First-principles data

* Cu₂SnSeS₂ (#9): r2SCAN+rVV10 cell volume V (Z = 4) 496.8 Å³, volume per atom 20.70 Å³